Calculated properties

Compound  Symmetry  Theory  Result
Pt3Cd3Ga2  Pm  GGA-PBE  unit cell volume (Z = 1) 160.1 Å³
Sr4O3(O2)  R-3m, No. 166  r²SCAN  unit-cell volume (hexagonal axes) 467.1 Å³; number of atoms in the cell 27
iridium diboride  Pmmn, No. 59  r2SCAN+rVV10  cell volume V (6 atoms) 56.82 Å³; volume per atom 9.470 Å³
Na2Au2Ba2TeSe3  P1, No. 1  GGA-PBEsol  cell volume 303.5 Å³; number of formula units Z 1